Compound & Space group & System & Theory & Result \\
\hline
V2WO8 & Cm & holes & HSE06+SOC & Seebeck coefficient at 600 K (doping 1e+18 per cm³) 742 μV/K; Seebeck coefficient at 600 K (doping 1e+19 per cm³) 544 μV/K; Seebeck coefficient at 600 K (doping 1e+20 per cm³) 348 μV/K; Seebeck coefficient at 600 K (doping 1e+21 per cm³) 171 μV/K \\
Ga$_2$MnO$_4$ & No. 82 & temp. 300 K & r²SCAN+U & frequency below which heat is carried (50%) 64 cm-1; frequency below which heat is carried (90%) 140 cm-1 \\
SnPt$_2$Er & No. 194 & - & r2SCAN & plasma frequency 4.85 eV; rms Fermi velocity 6.55 ×10⁵ m/s; resistivity times mean free path 14.6 ×10⁻¹⁶ Ω m²; lowest plasma frequency 3.32 eV; highest plasma frequency 5.45 eV; resistivity times mean free path along best axis 12.1 ×10⁻¹⁶ Ω m² \\
NiInGa2 & Cmcm & - & r2SCAN & resistivity times mean free path along worst axis 16.2 ×10⁻¹⁶ Ω m² \\